Compound  Symmetry  System  Theory  Result
monoclinic Ba$_{2}$Pd$_{6}$GeBi  C2/m  -  r2SCAN  interband contribution to ε$_{2}$ at 0.5 eV 47; interband contribution to ε$_{2}$ at 0.75 eV 29; interband contribution to ε$_{2}$ at 1 eV 19; interband contribution to ε$_{2}$ at 1.25 eV 19; interband contribution to ε$_{2}$ at 1.5 eV 17; interband contribution to ε$_{2}$ at 2 eV 18
tetragonal ordered Fe$_{6}$GaSi$_{0.5}$Ge$_{0.5}$  I4/mmm  no spin  PBEsol  mean atomic volume 10.8 Å³/atom
TiNbGaC  P-6m2  -  r2SCAN  formation energy -0.76 eV per atom
β-zinc tetraborate  -  conduction electrons  HSE06 with spin–orbit coupling  peak thermoelectric power factor per relaxation time at 300 K 3.4 ×10¹⁰ W/(m K² s); peak thermoelectric power factor per relaxation time at 600 K 9.4 ×10¹⁰ W/(m K² s); peak thermoelectric power factor per relaxation time at 900 K 18 ×10¹⁰ W/(m K² s)